formula; space group; case; theory; remark; result
RuSnSe; P2₁/c; -; r2SCAN; -; resistivity × MFP, worst axis 32.1 ×10⁻¹⁶ Ω m²
Ti2CoNiIr2Al2; P-4m2; -; r2SCAN; -; "Ti–Co nearest-neighbor distance 2.59 Å; Ti–Ir nearest-neighbor distance 2.59 Å; Co–Al nearest-neighbor distance 2.60 Å; Ir–Al nearest-neighbor distance 2.60 Å; Ni–Al nearest-neighbor distance 2.60 Å"
Bi₂SnBa₂; P4/mbm; (100) surface plane, 12.6 Å thick film; r2SCAN; doubtful: the reference from which the result counts may be unsound; E_surf 0.37 J/m2
RuZr₃N; Cmcm; -; r2SCAN; -; "PDOS(EF) of zirconium 4d orbitals per eV per atom of Zr 0.92; PDOS(EF) of ruthenium 4d orbitals per eV per atom of Ru 0.63; PDOS(EF) of nitrogen 2p orbitals per eV per atom of N 0.088"